Computed values

barium silver antimonide (Ba2AgSb) (Fm-3m) by HSE06 hybrid DFT -> theoretical min. direct gap 0.93 eV, D_calc 5.75 g cm⁻³, ΔE vs. competing phases 46 meV per atom
Hg2AsCl2 (C2/m) by HSE06 hybrid DFT -> theoretical min. direct gap 2.53 eV
ThSeS (Pnma) by HSE06 hybrid DFT -> theoretical min. direct gap 1.16 eV, D_calc 8.05 g cm⁻³, ΔE vs. competing phases -57 meV per atom
BaC4N4Pt (C2/m), non-spin-polarized by r2SCAN meta-GGA -> theoretical min. direct gap 3.91 eV
sodium aluminum titanium oxide (NaAlTi3O8) (Cm) by HSE06 hybrid DFT -> theoretical min. direct gap 4.44 eV
manganese vanadium oxide (MnVO4) (C2/c) by r2SCAN+U -> theoretical min. direct gap 1.49 eV
scheelite-type BiF4Li by HSE06 hybrid DFT -> theoretical min. direct gap 6.54 eV, D_calc 6.16 g cm⁻³, ΔE vs. competing phases -13 meV per atom
Ba4Cl5Sb (Immm) by HSE06 hybrid DFT -> theoretical min. direct gap 1.88 eV